Eu₂H₃Br (P-3m1) by PBEsol → total magnetic moment 14.00 μB/formula unit
Rb₁₁Ag₃O₅ (R-3m) by r2SCAN+rVV10 → total magnetic moment 0.00 μB/formula unit
Rb3BiU3Se8 (R-3m) by r2SCAN+rVV10 → net magnetisation per formula unit 8.00 μ_B
TiSb₂O₅ (Pbcn) by r2SCAN → magnetic moment 0.00 μB per formula unit
SnBrF₃ (P4/mmm) by rev-vdW-DF2 → magnetic moment 0.00 μB/formula unit
LaFeSiN (P4/nmm) by r2SCAN → total magnetic moment 1.93 μB per formula unit
Cs3Cu2NpCl9 (C2/m) by r2SCAN+rVV10 → total magnetic moment 0.00 μB/formula unit
FeMnO3 (R-3) by PBE+rVV10L → net magnetisation per formula unit 1.0 μ_B
AgClF (C2/c) by HSE06 → magnetic moment per formula unit 0.00 μB
Ag₅(PO₄)Te (P4/nmm) by HSE06 → total spin moment 0.00 μB per formula unit
HfTi₂VO₈ (P-1) by AM05 (remark: another spin order may be lower) → net moment per formula unit 1.00 μB
Mg₆AsPN₂ (Imm2) by r2SCAN+rVV10 → net moment 0.00 μB/formula unit
BaHfTi₅O₃N₅ (I4/mmm) by r2SCAN → total magnetic moment 0.00 μB per formula unit
CaLaRu₄Si₄ (P4/mmm) by r2SCAN → magnetic moment per formula unit 0.00 μB
CuVMo3S8 (Pnma) by r2SCAN → magnetic moment 0.00 μB per formula unit
V2O3(OH) (Pmc21) by r2SCAN+U+rVV10 → total magnetic moment 3.00 μB/formula unit
Fe₂CoNi (I4/mmm) by PBEsol → total magnetic moment 7.03 μB per formula unit
Mg7TaN2 (P-6m2) by r2SCAN → net magnetic moment 0.00 μB/formula unit
MnPSe₃ (C2/m) by r2SCAN → magnetic moment 0.00 μB per formula unit
NaGeTe₂ (P-1) by r2SCAN → total spin moment 0.00 μB per formula unit
VAlGe (P3₂12) by r2SCAN → total magnetic moment 0.00 μB/formula unit
K₂ReCl₂F₄ (P4₂/mnm) by r2SCAN (remark: the magnetic order is undecided) → total magnetization 0.00 μB per formula unit
Hg₆SiAs₂Te₂F₆ (P3m1) by r2SCAN+rVV10 → magnetic moment per formula unit 0.00 μB
Al₂CS (P-3m1) by HSE06 → total spin moment 0.00 μB/formula unit
NiTeO₄ (P2₁/c) by PBE+U → net moment 0.00 μB/formula unit
NpRh2As2 (I4/mmm) by PBE → total spin moment 0.00 μB per formula unit
Ba2FeBe3As4 (P4/nmm) by r2SCAN → net magnetisation per formula unit 0.00 μ_B
NiGa₂O₄ (R3m) by PBE → net magnetic moment 0.01 μB/formula unit
NaLiO (Pnma) by r2SCAN → net magnetic moment 0.00 μB per formula unit
BiO(IO3) (P21/c) by r2SCAN+D4 → net magnetic moment 0.00 μB per formula unit
CaHfNi₂BiSb (P-4m2) by r2SCAN → magnetic moment per formula unit 0.00 μB
Ca2CoTaO6 (P21/m) by r2SCAN → magnetic moment 0.00 μB/formula unit